DFT results

| Compound | Space group | Method | Remark | Result |
|---|---|---|---|---|
| C13H20O4 | C2, no. 5 | r2SCAN+rVV10 | - | E_above_hull 120 meV/atom; E_coh per atom 4.61 eV atom⁻¹; ρ 1.29 g/cm^3 |
| NaAgHgCl4 | Imma, no. 74 | r2SCAN+rVV10 | - | E_above_hull 24 meV/atom; E_coh per atom 2.61 eV atom⁻¹; ρ 4.84 g/cm^3; heat of formation with spin-orbit effects included -1.139 eV atom⁻¹ |
| KTlZnF6 | P-31c, no. 163 | r²SCAN | - | E_above_hull 37 meV/atom; E_coh per atom 3.52 eV atom⁻¹; ρ 4.60 g/cm^3; heat of formation with spin-orbit effects included -2.429 eV atom⁻¹ |
| Li2PbMg3O6 | C2/m, no. 12 | r²SCAN | - | E_above_hull 8 meV/atom; E_coh per atom 4.62 eV atom⁻¹; ρ 5.44 g/cm^3; heat of formation with spin-orbit effects included -2.251 eV atom⁻¹ |
| C14H10N2O2 | P-1, no. 2 | r2SCAN+rVV10 | - | E_above_hull 248 meV/atom; E_coh per atom 5.32 eV atom⁻¹; ρ 1.48 g/cm^3 |
| LiCa2SiN3 | P21/c | r²SCAN | - | E_above_hull 49 meV/atom; E_coh per atom 4.74 eV atom⁻¹; ρ 2.96 g/cm^3 |
| olivine-type NaErGeO4 | - | r²SCAN | 4f levels left out | E_above_hull 0.0 meV/atom; ρ 5.74 g/cm^3 |
| Tl2CrNpO8 | Cmmm, no. 65 | r²SCAN | - | E_above_hull 130 meV/atom; E_coh per atom 4.67 eV atom⁻¹; ρ 8.68 g/cm^3; heat of formation with spin-orbit effects included -1.781 eV atom⁻¹ |